Computed values

| crystal | space group | functional | FWHM of the Eu²⁺ emission band at 300 K [meV] |
|---|---|---|---|
| Li4Ca3Si2N6 | #2 | a calculation of Eu²⁺'s light (r2SCAN+U ΔSCF and a learned potential's force constants) | 237 |